Simulation summary

Calculations on orthorhombic Cu2GeSe3 in Imm2 with HSE12 (remark: doubtful: the average over energy may be far from the value at the Fermi level itself, and can even change the other way) yield a density of states N(E) averaged over approximately EF ± 0.4 eV of 0.020 states/eV per atom.
With r²SCAN, we obtain for Ta₂V₃Mo in R3̄m a perceptual lightness L* of 83, a redness (a*) of 1, a b* value of -2 and a chroma C* of 2.
With r²SCAN, we obtain for Hf4Au2Zn in Cmmm a mass density of 14.64 g/cm³, an E_hull (compound itself excluded from the hull) of 151 meV atom⁻¹, a cohesive energy (E_coh) of 5.15 eV per atom and a density of states at the Fermi level of 0.93 per eV per atom.
Calculations on Sc₆ZnTe₂ in Pnma with r²SCAN+rVV10 yield a shear modulus of 44 GPa and a tensile modulus of 110 GPa.
With r²SCAN, we obtain for Li₃Mn₂TiSe₆ in C2/m an average QTAIM atomic volume of Li of 3.8 Å³, an average QTAIM atomic volume of Mn of 11.6 Å³, an average QTAIM atomic volume of Ti of 9.8 Å³ and an average QTAIM atomic volume of Se of 31.1 Å³.
With r²SCAN, we obtain for CaCuGe in P4/nmm a lowest optical phonon frequency at Γ (imaginary shown as negative) of 75.46 cm⁻¹.
With r²SCAN+rVV10, we obtain for PdGeSe₃ in C2/m (T = 300 K) a κ-weighted median phonon group velocity for transport along the most conductive direction of 2.1 km s⁻¹ and a median lifetime of phonons carrying heat along the best-conducting direction of 14 ps.
Calculations on hawleyite (CdS) ([110]–[001] shear strain: +0.75%) with Stillinger-Weber (force field) yield an E_strained − E_unstrained of 0.203 meV atom⁻¹ and a shear component of the stress tensor of 0.349 GPa.
Calculations on Ti₅Si₃(0001) contact on Si₀.₅Ge₀.₅(111) with N at the Ge or Si site of the interface (areal density 1.88 × 10¹⁴ cm⁻²) with r²SCAN (remark: another sort of site lies lower; the contact is strongly strained; a lone dopant may differ; an idealized interface; this method failed its lab check) yield an energy difference ΔE (Ge site in the bulk-like region of Si₀.₅Ge₀.₅ minus main interfacial site) of 4.28 eV, an energy difference ΔE (Si site in the bulk-like region of Si₀.₅Ge₀.₅ minus main interfacial site) of 4.25 eV, an interstitial site energy in the bulk-like region of Si₀.₅Ge₀.₅, referenced to the main interfacial site of 3.53 eV, a substitutional impurity energy on the silicon site in the sixth atomic plane of Si₀.₅Ge₀.₅, referenced to the principal interface site of 4.13 eV, an E_rel (replacing Si, Si₀.₅Ge₀.₅ atomic layer 3, ref. main interface site) of 3.19 eV and a relative energy when substituting for Ge in the first Si₀.₅Ge₀.₅ atomic layer (main interface site = 0) of 1.93 eV.
Calculations on MgHg2ZnSe4 in R3m (+0.8% uniaxial strain along [0001]) with HSE06 yield a computed VBM–CBM gap of 0.92 eV.
Calculations on Pd8GeBi2 in Immm with r²SCAN yield an absorption cross section per unit volume of a small sphere in water from 400 to 700 nm of 21 μm²/μm³ and an absorption cross section per unit volume of a small sphere in water from 700 to 1350 nm of 5.4 μm²/μm³.
With r²SCAN, we obtain for CaMgP₂O₇ in P1̄ (remark: without LO-TO splitting) a top zone-centre optical mode of 1184 cm⁻¹.